Formula & Space group & System & experimental value & Theory & Remark & Result \\
\hline
EuPd & Cmcm, orthorhombic & - & - & r²SCAN & - & average Bader volume per Eu atom 21.4 Å3; average Bader volume per Pd atom 28.3 Å3 \\
SrRuZnP & P4/nmm & - & - & PET-OMat-S (machine-learned potential) & - & elastic constant C$_{44}$ 2.09 GPa; Poisson's ratio (Voigt–Reuss–Hill average) 0.359 \\
Au(001)/GaAs(001) contact with Pt substituted for Au at the interface & - & 1.56×10¹⁴ per cm² & - & HSE06 & an idealized interface; the same calculation in r2SCAN failed its lab check on Si and Ge & interface segregation energy E$_{seg}$ with respect to bulk Au -0.41 eV \\
LiScSn2 & Cmcm & - & - & r²SCAN & - & density 5.44 g/cc; E$_{hull}$ (compound itself excluded from the hull) 267 meV per atom; cohesive energy 3.26 eV/atom; density of states at the Fermi level 0.43 per eV per atom \\
MnFe & Pmmn & - & - & r²SCAN & - & C$_{11}$ 163 GPa; C$_{12}$ 115 GPa; C$_{13}$ 71.4 GPa; C$_{22}$ 254 GPa; C$_{23}$ 15.6 GPa; C$_{33}$ 262 GPa \\
F$_{2}$O$_{3}$TeZn$_{2}$ & Pnma, orthorhombic & - & - & r²SCAN & - & square root of the per-axis mean-square displacement (MSD) of Zn at 0 K 0.042 angstrom; square root of the per-axis mean-square displacement (MSD) of Te at 0 K 0.033 angstrom; square root of the per-axis mean-square displacement (MSD) of O at 0 K 0.059 angstrom; square root of the per-axis mean-square displacement (MSD) of F at 0 K 0.064 angstrom \\
Ni$_{4}$O$_{8}$Zn & R$\bar{3}$m, rhombohedral & - & - & r²SCAN+U & - & B/G 1.95; longitudinal wave velocity 6.40 km/s; S-wave velocity V$_{S}$ 3.53 km/s; v$_{m}$ 3.93 km/s; Debye temperature (Θ$_{D}$) 534 K; minimum lattice thermal conductivity κ$_{min}$ 1.6 W m⁻¹ K⁻¹ \\
LaNO$_{2}$Ti & I2$_{1}$2$_{1}$2$_{1}$, orthorhombic & - & - & MS2 & - & theoretical maximum bandgap in the neighbourhood of the Fermi energy 1.556 eV; theoretical highest occupied to lowest unoccupied eigenvalue gap 1.556 eV \\
Na$_{3}$S$_{6}$Sm$_{2}$Tm & C2/m, monoclinic & - & - & r²SCAN shifted to the HSE06 gap & - & static index of refraction (electronic only) 2.22; high-frequency dielectric constant 4.94; n at 589 nm 2.33; long-wavelength refractive-index anisotropy 0.120; birefringence (λ = 589 nm) 0.149; ν$_{d}$ 15 \\
Ca3Co2Cu2As4 & P-3m1 & - & - & r²SCAN & - & number of electrons in occupied 3d states per Co atom 7.8; cobalt 3d band centre (filled states only, Fermi level at zero) -2.28 eV; number of electrons in occupied 3d states per Cu atom 9.8; copper 3d band centre (filled states only, Fermi level at zero) -3.20 eV; number of electrons in occupied 4s states per As atom 1.7; arsenic 4s band centre (filled states only, Fermi level at zero) -11.28 eV \\
Cl$_{12}$Cu$_{5}$Ir & C2/m, monoclinic & - & - & r²SCAN+U+rVV10 & - & ρλ along the worst axis 925 ×10⁻¹⁶ Ω m²; transport spin polarization P$_{t}$ -100 % \\
CdCsLaTe$_{3}$ & Cmcm, orthorhombic & - & - & r²SCAN+rVV10 & - & theoretical a$_{V}$ (lowest direct gap) 0.22 eV; bulk modulus B 18.5 GPa \\
InS$_{6}$Sb$_{3}$ & P2$_{1}$/m, monoclinic & electrons as charge carriers & - & HSE06 + SOC & - & 300 K Seebeck coefficient when doped to 1e+18 carriers per cubic centimeter -541 uV/K; 300 K Seebeck coefficient when doped to 1e+19 carriers per cubic centimeter -343 uV/K; 300 K Seebeck coefficient when doped to 1e+20 carriers per cubic centimeter -143 uV/K; 300 K Seebeck coefficient when doped to 1e+21 carriers per cubic centimeter -41 uV/K \\
Ba2Pd3Cu & R-3m & - & - & r²SCAN & - & average Bader volume per Ba atom 23.2 Å3; average Bader volume per Pd atom 21.4 Å3; average Bader volume per Cu atom 16.4 Å3 \\
OTeTh & P4/nmm, tetragonal & - & density = 9.72 g/cm³ (PbFCl type, X-ray density, X-ray diffraction) & r²SCAN & - & convex hull distance ΔE$_{hull}$ 0.0 meV per atom; cohesive energy 6.58 eV/atom; density 8.52 g/cc; formation energy with SOC -2.896 eV/atom \\
Ba2Ga3Sn & Pmm2 & - & - & r²SCAN & - & R at λ = 450 nm 42 %; R at λ = 550 nm 39 %; R at λ = 633 nm 49 %; R at λ = 650 nm 50 % \\